Q: What does r2SCAN+rVV10 give for La<sub>4</sub>AuBr<sub>5</sub> (C2/m)?
A: The cell volume V (Z = 2) is 668.0 Å³.

Q: What does SevenNet-l3i5 (machine-learned potential) give for CaLa<sub>3</sub>Rh<sub>2</sub>Si<sub>2</sub> (P1)?
A: The cell volume is 399.4 Å³ and the number of formula units Z is 2.

Q: What does r2SCAN meta-GGA give for VSCl (C2/m)?
A: The cell volume (Z = 4) is 253.4 Å³.

Task: estimate the r2SCAN meta-GGA result for Li<sub>3</sub>BiZn<sub>2</sub>O<sub>6</sub> (C2/m).
Answer: unit cell volume (24 atoms) 241.2 Å³

Q: What does SevenNet-l3i5 (machine-learned potential) give for Sr<sub>2</sub>ZrTiO<sub>6</sub> (Pmm2)?
A: The unit cell volume (10 atoms) is 137.9 Å³.

Task: estimate the GGA-PBEsol result for Ga<sub>3</sub>AlAs<sub>3</sub>Sb (Pmm2).
Answer: unit cell volume (8 atoms) 193.3 Å³

Q: What does HSE06 hybrid DFT give for NbSb<sub>4</sub> (C2/c)?
A: The unit-cell volume is 552.0 Å³, the number of atoms in the cell is 20 and the volume per atom is 27.60 Å³.

Task: estimate the GGA-PBEsol result for Cs<sub>2</sub>TiCl<sub>6</sub> (P-3m1).
Answer: cell volume V (9 atoms) 257.7 Å³